Calculated properties

Formula	Symmetry	Method	Formation energy with spin-orbit coupling [eV/atom]	States at Fermi level with spin-orbit coupling [per eV per atom]
Ba₂PtCmO₆	Fm3̄m	r2SCAN meta-GGA	-2.444	0.84